Calculated properties

SG4 predicts that LaNi3Rh2 (Cmmm) has a conventional cell volume (12 atoms) of 179.5 Å³.

PBEsol gives Cs2LiMnCl6 (Fm-3m) a cell volume of 992.8 Å³, a number of atoms in the cell of 40 and a volume per atom of 24.82 Å³.

PBEsol predicts that orthorhombic MgSc2SnN4 (Pmm2, No. 25) has a volume of the conventional unit cell (8 atoms) of 105.3 Å³.

r2SCAN predicts that monoclinic YTa(PO4)2(SO4) (Cc, No. 9) has a unit cell volume (68 atoms) of 1049 Å³.

r2SCAN predicts that double perovskite LiLa2TaO6 has a volume of the conventional unit cell (Z = 2) of 258.6 Å³.

HISS gives delafossite CuAlO2 (R-3m, No. 166) a volume of the conventional unit cell (hexagonal axes) of 118.3 Å³ and a number of formula units Z of 3.

rVV10 predicts that C2H6O6 (P21/c) has a cell volume V of 230.9 Å³, a number of atoms in the cell of 28 and a volume per atom of 8.247 Å³.

LDA predicts that Rb2CuAuC4 (P4/mmm) has a unit cell volume (8 atoms) of 184.8 Å³ and a volume per atom of 23.10 Å³.